First-principles data

| Compound | Symmetry | Case | Method | Result |
|---|---|---|---|---|
| W5Mo6Cr | Immm | - | r2SCAN | abs(m_spin) on Mo (SOC) 0.19 μB; abs(m_spin) on Cr (SOC) 1.14 μB; total spin mag. moment incl. SO coupling 0.29 μB per formula unit |
| Al5N4P | Imm2 | - | PET-OMat-S (machine-learned potential) | ΔH_f -1.13 eV/atom |
| beta-gallium sesquioxide | - | Li_Ga-N_O pair | HSE06 | (0/-2) transition level above the valence band 2.59 eV; (0/-2) transition level below the conduction band 1.60 eV; (-2/-3) triple acceptor level above the valence band 3.79 eV; (-2/-3) triple acceptor level below the conduction band 0.39 eV |
| CaNiF4 | I4/mcm | - | r2SCAN+U | Θ_CW 7.5 K |
| Na2TiCl4 | Pbam | - | r2SCAN+U | hole effective mass along c 13 m₀; m_h* along b 16 m₀; a-axis hole effective mass 19 m₀ |
| Rb2Zr3OF12 | R-3m | - | r2SCAN shifted to the HSE06 gap | n(E ⊥ c) at 589 nm 1.59; index of refraction along c at a wavelength of 589 nm 1.60 |
| Ti2TaNb | F-43m | - | r2SCAN | Ti 3d partial density of states at the Fermi level per eV per Ti atom 1.05; Ta 5d partial density of states at the Fermi level per eV per Ta atom 1.01; Nb 4d partial density of states at the Fermi level per eV per Nb atom 0.96 |
| Sr3NbAs3O | Pnma | - | r2SCAN+rVV10 | magnitude of the O quadrupole coupling constant 0.253 MHz; highest-frequency O NQR line 0.071 MHz |
| wurtzite SiGe | P63mc | at 4 GPa | PBEsol | lowest Γ-point phonon frequency excluding acoustic modes (imaginary reported as negative) 58.95 1/cm |
| Ba2SrIr | Cmcm | - | r2SCAN+rVV10 | total spin mag. moment incl. SO coupling 0.17 μB per formula unit |
| PdPt2Sn4 | C2/m | - | r2SCAN | V_zz(Pd) -6.05 ×10²¹ V/m²; η of the EFG at Pd 0.71; magnitude of the Pd quadrupole coupling constant 96.5 MHz; highest-frequency Pd NQR line 26.8 MHz |
| BaPd8P2 | C2/m | V_Pd^0 center (site 3 of 4), 33-atom supercell | PBEsol | D(E) averaged from about 0.4 eV below to about 0.4 eV above E_F 0.429 states/eV per atom |